Calculated properties

Rb2CrI2Cl2 in Cmce; r²SCAN+rVV10 (remark: the magnetic order is undecided); total spin moment: 4.00 μB per formula unit
orthorhombic MgCoNi5Ge in No. 71; r2SCAN; total spin moment: 2.99 μB per formula unit
CsCl-type CoTi; r2SCAN; total spin moment: 0.89 μB per formula unit
tetragonal Hg4Te3S in No. 121; r²SCAN+rVV10; total spin moment: 0.00 μB per formula unit
CsCl-type SmTl; LDA (VWN) (remark: other calculations of this phase find no net moment); total spin moment: 5.97 μB per formula unit
monoclinic Ba2CoSi2O7; r²SCAN+U; total spin moment: 0.00 μB per formula unit
cubic double perovskite Sr2NiWO6; SCAN (remark: other calculations of this phase find no net moment); total spin moment: 2.0 μB per formula unit
LiYBr2 in P63/mmc; HSEsol; total spin moment: 0.00 μB per formula unit
tetragonal CaRuSi3 in No. 107; r2SCAN; total spin moment: 0.00 μB per formula unit
tetragonal FeRu3Pt4 in No. 139; PBEsol (remark: not the ground state; doubtful); total spin moment: 3.88 μB per formula unit
triclinic Mg2Al2SbN5 in No. 1; r²SCAN+rVV10; total spin moment: 0.00 μB per formula unit
cubic OsCo in No. 221; LDA (remark: another spin order may be lower); total spin moment: 1.29 μB per formula unit
tetragonal Pt2SeS in No. 115; r²SCANh; total spin moment: 0.00 μB per formula unit
YCrO3 in R-3c; SCAN+rVV10 (remark: not the ground state); total spin moment: 3.0 μB per formula unit
monoclinic Ta3Hf2MnSb2 in No. 6; r2SCAN (remark: another spin order may be lower); total spin moment: 1.51 μB per formula unit
rhombohedral TlBiTe2 in No. 166; r2SCAN; total spin moment: 0.00 μB per formula unit
A-site-ordered perovskite SmCu3Fe4O12; r²SCAN+U (remark: 4f moments left out); total spin moment: 0.00 μB per formula unit
rhombohedral Sr5Fe6O18 in No. 160; r2SCAN (remark: the magnetic order is undecided); total spin moment: 16.00 μB per formula unit
tetragonal CaLaMg2Si2 in No. 99; r2SCAN; total spin moment: 0.91 μB per formula unit
tetragonal CdZnSiTe4 in No. 82; r2SCAN; total spin moment: 0.00 μB per formula unit
CoPb2I6 in C2/m; HISS (remark: another spin order may be lower); total spin moment: 3.00 μB per formula unit
monoclinic Sc4Mn2Cu3C3 in No. 15; r2SCAN; total spin moment: 0.00 μB per formula unit
rhombohedral Cr3TiN in No. 166; PBE; total spin moment: 0.00 μB per formula unit
infinite-layer PrNiO2; PBEsol (remark: another spin order may be lower); total spin moment: 1.88 μB per formula unit